Calculated properties

ZnNiCoMn in F-43m, no. 216; MS-PBEl; conventional cell volume 185.5 Å³; number of atoms in the cell 16
CuLiNa6S4 in C2/m, no. 12; PET-MAD-S 1.6 (machine-learned potential); volume of the conventional unit cell (24 atoms) 537.2 Å³
SrAlInSnO6 in R3; r2SCAN; unit cell volume (hexagonal axes) 432.9 Å³; number of atoms in the cell 30
GaAl2CuNiIr in I4mm, no. 107; PBEsol; unit cell volume 306.2 Å³; number of formula units Z 4; volume per atom 12.76 Å³
Cu2MgSiS4 in I-42m, no. 121; r²SCAN+D3(BJ); unit cell volume (16 atoms) 292.3 Å³
1T-SiTe2; r²SCAN+D4; unit cell volume 84.30 Å³; number of formula units Z 1
InSiS3 in R-3, no. 148; HSE06; unit cell volume (hexagonal axes, 30 atoms) 736.5 Å³
InAl5NP3As2 in Pm, no. 6; HSE06; unit-cell volume 240.8 Å³; number of atoms in the cell 12
Re2MoRbAs3 in Immm, no. 71; r²SCAN+rVV10; cell volume V (28 atoms) 661.9 Å³
Al2In3P3As2 in R3m, no. 160; PET-OMat-S+D3(BJ) (machine-learned potential); conventional cell volume (hexagonal axes, 30 atoms) 732.0 Å³
Al3B3N4P2 in P3m1, no. 156; r²SCAN+rVV10; volume of the unit cell 126.7 Å³; number of atoms in the cell 12
NaRuO3 in Pnma; r²SCAN+rVV10; conventional cell volume 210.4 Å³; number of atoms in the cell 20